{"formula": "NbSTe", "sg": "F-43m", "xc": "PBEsol", "density [g/cm³]": 5.860, "mean distance to the nearest neighbour [Å]": 2.571, "lattice constant a [Å]": 10.46, "mean distance from the Nb site to its 6 nearest neighbours [Å]": 2.649}
{"formula": "RhCu5Ir3", "sg": "Imm2", "xc": "PBEsol", "density [g/cm³]": 14.45, "mean distance to the nearest neighbour [Å]": 2.552, "lattice constant a [Å]": 3.730, "lattice constant b [Å]": 7.785, "lattice constant c [Å]": 7.895, "mean distance from the Cu site to its 12 nearest neighbours [Å]": 2.620}
{"formula": "CaMnGaO4", "sg": "Pmc21", "xc": "r2SCAN+U", "density [g/cm³]": 5.14, "energy above competing phases [meV/atom]": 53}
{"formula": "CaLaFeSbO6", "sg": "P21", "xc": "r2SCAN+U", "density [g/cm³]": 5.94, "energy above competing phases [meV/atom]": 21}